## TaRuC (#189)
PET-OMAD-S (machine-learned potential) results
cell volume V: 104.1 Å³
number of formula units Z: 3
volume per atom: 11.57 Å³

## CSi3 (#160)
DFT-HSE06 results
unit cell volume (hexagonal axes): 350.7 Å³
number of formula units Z: 6